{"formula": "orthorhombic ScSi", "sg": "#63", "case": "lattice parameters set to YSi values", "xc": "DFT-LDA", "density of states within about 0.2 eV of the Fermi energy [states/eV per atom]": 0.645, "average band velocity magnitude at EF [10⁵ m/s]": 3.552}
{"formula": "Zn20.2Zr11.5Ga6.6Sn2.9O58.8 glass", "xc": "r2SCAN+rVV10", "remark": "a learned potential made the glass", "specific heat capacity in the harmonic approximation at 100 K [J/(g K)]": 0.207, "specific heat capacity in the harmonic approximation at 150 K [J/(g K)]": 0.305, "specific heat capacity in the harmonic approximation at 200 K [J/(g K)]": 0.379, "specific heat capacity in the harmonic approximation at 250 K [J/(g K)]": 0.433, "specific heat capacity in the harmonic approximation at 300 K [J/(g K)]": 0.472, "specific heat capacity in the harmonic approximation at 400 K [J/(g K)]": 0.521}
{"formula": "TeSeO4", "sg": "Cc", "xc": "r2SCAN meta-GGA", "energy separation ΔE to the next valence band [eV]": 0.17}
{"formula": "monoclinic PaGeO4F", "sg": "#12", "xc": "r2SCAN+SOC", "valence-band spin-splitting energy [meV]": 0.00, "linear spin-splitting coefficient for holes [eV Å]": 0.00, "spin-orbit-induced spin splitting in the conduction band [meV]": 0.00, "spin-splitting coefficient α for conduction electrons [eV Å]": 0.00}
{"formula": "B2 TiCo", "xc": "DFT (PBE)", "site-resolved spin magnetic moment of Ti [Bohr magnetons]": 0.04, "site-resolved spin magnetic moment of Co [Bohr magnetons]": 0.98}
{"formula": "tetragonal Hf3Rh4Al", "sg": "#123", "xc": "r2SCAN meta-GGA", "average net Bader charge per Hf atom [e]": 1.66, "average net Bader charge per Rh atom [e]": -1.59, "average net Bader charge per Al atom [e]": 1.39}
{"formula": "monoclinic La3SbBiAs", "sg": "#15", "case": "external pressure of 2 GPa", "xc": "PET-MAD-S 1.6 (machine-learned potential)", "lowest optical-branch frequency at the BZ center (negative for an imaginary mode) [1/cm]": 63.46}
{"formula": "tetragonal Sr4SbAsO", "sg": "#107", "xc": "r2SCAN+SOC", "intrinsic a-axis conductivity normalised by the relaxation time τ at 900 K [×10¹⁸ per Ω m s]": 0.0015, "ratio of c-axis electrical conductivity to relaxation time at 900 K without doping [×10¹⁸ per Ω m s]": 0.00027}
{"formula": "orthorhombic BeAl2O4", "sg": "#62", "xc": "r2SCAN meta-GGA", "calculated smallest valence-to-conduction band separation at the same k-point [eV]": 7.35, "lab value": "band gap = 9.0 eV (approximate value)"}
{"formula": "hexagonal WP", "sg": "#194", "case": "wurtzite-type initial configuration", "xc": "optB88-vdW", "density of states within about 0.2 eV of the Fermi energy [states/eV per atom]": 0.985, "average band velocity magnitude at EF [10⁵ m/s]": 3.915, "energy relative to the Pnma phase [meV atom⁻¹]": 638.5}
{"formula": "tetragonal Sr6N2Te3", "sg": "#139", "xc": "r2SCAN+rVV10 and r2SCAN", "position of the strongest Raman peak [1/cm]": 168, "area percentage of the strongest Raman peak": 32, "Raman scattering efficiency of the most intense mode [×10⁻⁹ per cm per sr]": 890, "total Raman scattering efficiency [×10⁻⁹ per cm per sr]": 2800, "average electronic permittivity εel": 5.79}
{"formula": "SnGeSi4", "sg": "P3m1", "xc": "vdW-DF3-opt2", "average volume per atom [Å3/atom]": 22.9}